Calculated properties

When PaTc2Ga (P4/mmm) is calculated with r²SCAN, the intraband plasma frequency is 5.87 eV, the RMS Fermi velocity is 4.84 ×10⁵ m/s, the interconnect figure of merit ρλ is 7.45 ×10⁻¹⁶ Ω m², the minimum plasma frequency is 5.60 eV, the maximum Drude plasma frequency is 6.37 eV and the electrical resistivity times electron mean free path (ρ·λ) for transport along the best axis is 7.20 ×10⁻¹⁶ Ω m².

We ran r²SCAN on AgZn15 (P-6m2) and found that its intraband plasma frequency is 7.17 eV, its RMS Fermi velocity is 12.5 ×10⁵ m/s, its interconnect figure of merit ρλ is 12.8 ×10⁻¹⁶ Ω m², its minimum plasma frequency is 6.89 eV, its maximum Drude plasma frequency is 7.70 eV and its electrical resistivity times electron mean free path (ρ·λ) for transport along the best axis is 11.1 ×10⁻¹⁶ Ω m².

We ran r2SCAN+rVV10 on a neutral vacant tungsten site (site 1 of 2) in W2MoVTe8 (P3m1) (36 atoms per supercell) and found that its mean radial displacement of the defect's first coordination shell (positive outward) is -0.042 Å and its largest displacement of a host atom is 0.045 Å.

When HfTe2 (R-3m) is calculated with r2SCAN+rVV10, the resistivity–mean free path product along the worst axis is 386 ×10⁻¹⁶ Ω m².

When K2LiCdCl5 (Cmc21) is calculated with r2SCAN+rVV10 (remark: without LO-TO splitting), the ω_max(Γ) is 456 cm⁻¹.

We ran r²SCAN on the (100) surface of Sc2Si3 (Fdd2) (4.5 Å film) and found that its γ_surf is 1.17 J m-2.

When ZrFeZn4 (F-43m) is calculated with r²SCAN, the g(E_F) is 0.38 per eV per atom.

We ran r2SCAN with HSE06 band edges on the hydrogen interstitial in monoclinic Bi2Te2O5(TeO3)2 (optimal growth conditions for forming the defect) (remark: further charges may be stable) and found that its formation energy for E_F in the middle of the band gap is 0.54 eV.

When Cs3AlSb2 (Ibam) is calculated with r2SCAN+rVV10, the energy separation between the two highest valence bands is 0.16 eV.

We ran r2SCAN+D3(BJ) on C4H12Br4FeP (F-43m) (under 1 GPa pressure) and found that its volume per atom is 13.8 Å3/atom.

We ran r2SCAN+rVV10 on RbAgTiTe3 (P2_1/m) and found that its Rb 4p orbital occupancy per atom is 6.0, its occupied Rb 4p band center relative to the valence band maximum is -11.86 eV, its Ag 4d orbital occupancy per atom is 9.8, its occupied Ag 4d band center relative to the valence band maximum is -4.83 eV, its Ti 3d orbital occupancy per atom is 2.7 and its occupied Ti 3d band center relative to the valence band maximum is -2.38 eV.

When TiRuPdAl (P4mm) is calculated with r²SCAN, the volume per atom is 14.4 Å3/atom.

When TaSbO5 (P2/c) is calculated with HSE06, the calculated direct band gap is 2.21 eV, the calculated band-gap energy (incl. SOC) is 2.22 eV, the crystallographic density D_x is 7.73 g/cm³ and the energy above the lowest-energy combination of other phases is 17 meV atom⁻¹.

We ran PBEsol on Na2YSbO4 (P2/m) and found that its softest optical mode frequency at q = 0 (negative if unstable) is -159.2 cm⁻¹, its average high-frequency dielectric constant is 4.804 and its polarization-averaged long-wavelength refractive index is 2.192.

We ran r²SCAN on Ca2YMg6 (P6/mmm) and found that its resistivity–mean free path product along the worst axis is 18.3 ×10⁻¹⁶ Ω m².

We ran r²SCAN on Sc3Pd4Cu (R-3m) and found that its real dielectric function ε_1(633 nm) is -1.3 and its ε″(633 nm) is 8.5.